compound; symmetry; case; experiment; functional; remark; result
a-GaSbSeS (atomic ratio Ga:Sb:Se:S = 29:18:29:24); -; -; -; r2SCAN+rVV10; "a learned potential made the glass; this method failed its lab check; its conductivities tend to be low"; Allen-Feldman thermal conductivity (600 K) 0.210 W/(m K)
MnSi2B2O8; P-1; -; -; r2SCAN+U; -; "density 3.35 g/cm³; energy above competing phases 22 meV/atom"
BeRbCsI4; P2_1/m; -; -; r2SCAN+rVV10 shifted to the HSE06 gap; -; "refractive index at long wavelengths 1.86; electronic permittivity 3.47; refractive index at 589 nm 1.91; birefringence at long wavelengths 0.006; birefringence at 589 nm 0.006; Abbe number 27"
MgCN2; P6_3/mmc; electron carriers; -; HSE06 with spin–orbit coupling; -; "Seebeck coefficient at 300 K (doping 1e+18 per cm³) -573 μV/K; Seebeck coefficient at 300 K (doping 1e+19 per cm³) -376 μV/K; Seebeck coefficient at 300 K (doping 1e+20 per cm³) -188 μV/K; Seebeck coefficient at 300 K (doping 1e+21 per cm³) -58 μV/K"
Cd6Sc5Li; Immm; -; -; DFT-r2SCAN; -; "product of λ and the phonons' mean square energy in r2SCAN, with any correction for spin-orbit coupling 93 meV²; logarithmic mean energy of the phonons that couple in r2SCAN, with any correction for spin-orbit coupling 11.7 meV"
PtFeTi2; P4/mmm; -; -; DFT-PBEsol; -; "density of states within about 0.2 eV of the Fermi level 0.905 states/eV per atom; mean Fermi velocity 2.631 10⁵ m/s; shear modulus (Hill average) 56.43 GPa; Young's modulus (Hill average) 155.3 GPa; elastic constant C11 359.1 GPa; elastic constant C12 105.0 GPa"
Co2MgO3; P4/mmm; -; -; r2SCAN+U; -; "largest atomic moment 2.59 μB; magnetisation 0.00 T; lead of parallel spins over the best other order -77 meV per magnetic atom"
Al6Ti2Si; C2/m; -; -; DFT-r2SCAN; -; elastic constant (C46) 9.2 GPa
Sr8Co3N8; C2/m; -; -; DFT-r2SCAN; -; "shear modulus 34.3 GPa; Young's modulus 86.7 GPa; Poisson ratio 0.26; density 4.60 g/cm³; hydrostatic bulk modulus 58.9 GPa; universal anisotropy index 0.38"
ordered K0.75Na0.25TlBr2; R-3m; -; -; r2SCAN+rVV10; -; mean electron mass 0.45 electron masses
IrFeTi2; Fm-3m; -; -; DFT-r2SCAN; -; "site moments (Ti) -0.42 μB; site moments (Fe) 1.97 μB; site moments (Ir) 0.19 μB"
C5H5ClNO4Re; P21/c; -; -; r2SCAN+rVV10; -; "nearest neighbours (N–H) 1.05 Å; nearest neighbours (H–C) 1.08 Å; nearest neighbours (N–C) 1.34 Å; nearest neighbours (H–O) 1.66 Å; nearest neighbours (C–Cl) 1.70 Å; nearest neighbours (Re–O) 1.72 Å"
C8H7NdO9; P-1; (010) surface, ending in Nd over HO3, from the bulk band edges; -; r2SCAN+rVV10; 4f levels left out; surface electron affinity 1.3 eV
Rb2MnS2; Ibam; neutral Rb vacancy, Rb-rich; -; r2SCAN+rVV10; -; defect formation energy 2.8 eV
LaNi2Al3; Cmcm; -; -; r2SCAN with the coupling to phonons; -; Sommerfeld coefficient γ in r2SCAN, with any correction for spin-orbit coupling 7.47 mJ/(mol K²)
orthorhombic Sb2Se3; -; -; -; HSE06 with spin–orbit coupling; -; "undoped Seebeck coefficient (b, 900 K) -556 μV/K; undoped Seebeck coefficient (c, 900 K) 44 μV/K"
AlZnAu2La; F222; -; -; DFT-HSE06; -; volume 21 Å³ per atom
IrSbTe; P213; (201) surface; -; DFT-r2SCAN; -; surface energy 1.3 J/m²
TlBa2O7H7; C2/c; -; -; DFT-r2SCAN; without LO-TO splitting; top optical phonon 3777 cm⁻¹
PtIrSrGe2; P4/nmm; -; -; DFT-r2SCAN; -; states at Fermi level with spin-orbit coupling 0.38 per eV per atom
Sr4CrRuO8; Cmmm; -; -; DFT-HSE06; -; theoretical band gap 1.9 eV
Hf3Te2; I4/mmm; at a temperature of 600 K; -; r2SCAN+rVV10; -; "median speed (heat carriers along the worst direction) 1.1 km/s; median lifetime (heat carriers along the worst direction) 110 ps"
CaSbAs; Cmcm; 121Sb Mössbauer spectrum; -; r2SCAN+rVV10; -; "isomer shift against InSb (Sb) -1.36 mm/s; quadrupole coupling (Sb) 16.62 mm/s; field gradient Vzz (Sb) -37.9 ×10²¹ V/m²; field gradient's asymmetry (Sb) 0.01"
CaBeO2; I-42d; -; -; DFT-r2SCAN; -; "shear modulus 56 GPa; Young's modulus 149 GPa"
AgPt4Ca2Ge3; P-4m2; -; -; DFT-r2SCAN; -; "electrons per atom (filled shells, Pt 5d) 9.1; band centre from the Fermi level (filled shells, Pt 5d) -3.71 eV; electrons per atom (filled shells, Ag 4d) 9.8; band centre from the Fermi level (filled shells, Ag 4d) -4.99 eV; electrons per atom (filled shells, Ge 4s) 1.6; band centre from the Fermi level (filled shells, Ge 4s) -9.24 eV"
Zr2Cu5Al; Pbam; -; -; DFT-r2SCAN; -; "nearest neighbours (Cu–Al) 2.39 Å; nearest neighbours (Cu–Cu) 2.48 Å; nearest neighbours (Zr–Cu) 2.65 Å"
In2CdSiAs4; I-42m; -; -; PET-OMat-S (machine-learned potential); -; volume 27 Å³ per atom
BaPr2CuO5; P4/mbm; -; -; DFT-HSE06; 4f levels left out; theoretical band gap 3.6 eV
ThGaKBr6; P-31c; -; -; r2SCAN+rVV10 shifted to the HSE06 gap; -; "refractive index at 589 nm (across c) 1.91; refractive index at 589 nm (along c) 1.84"
cubic perovskite CaRbF3; -; -; shear modulus 27.28 GPa (cubic perovskite, 298 K, Hill average of measured single-crystal elastic constants, ultrasonic pulse), Poisson's ratio 0.27 (cubic perovskite, 298 K, Hill average of measured single-crystal elastic constants, ultrasonic pulse); BLYP; -; "isotropic shear modulus 25.5 GPa; isotropic Young's modulus 64.5 GPa; isotropic Poisson's ratio 0.264; elastic constant C11 95.3 GPa; elastic constant C12 20.7 GPa; elastic constant C13 20.7 GPa"
Ga3Sr3N5; P-1; hole-type charge carriers; -; r2SCAN with spin–orbit coupling; -; "Seebeck coefficient at 900 K (doping 1e+18 per cm³) 755 μV/K; Seebeck coefficient at 900 K (doping 1e+19 per cm³) 557 μV/K; Seebeck coefficient at 900 K (doping 1e+20 per cm³) 360 μV/K; Seebeck coefficient at 900 K (doping 1e+21 per cm³) 172 μV/K"
Mn4Ta3Hf; P4/mmm; -; -; DFT-r2SCAN; -; "colour CIELAB (L*) 80; colour CIELAB (a*) 0.00; colour CIELAB (b*) -2; colour CIELAB (C*) 2"